First-principles data

compound, space group, method, result
Ni₂ZnO₄, "Imma, No. 74", GGA-PBE, unit cell volume 286.0 Å³; number of formula units Z 4
Zn₄BeMgSe₆, "P3m1, No. 156", r²SCAN, volume of the conventional unit cell (12 atoms) 268.6 Å³; volume per atom 22.38 Å³
TcMg₂Ac₃O₉, "P-3m1, No. 164", r²SCAN, unit cell volume (Z = 1) 191.5 Å³
Mg₂Ge, "P-62m, No. 189", GGA-PBEsol, unit cell volume 178.6 Å³; number of formula units Z 3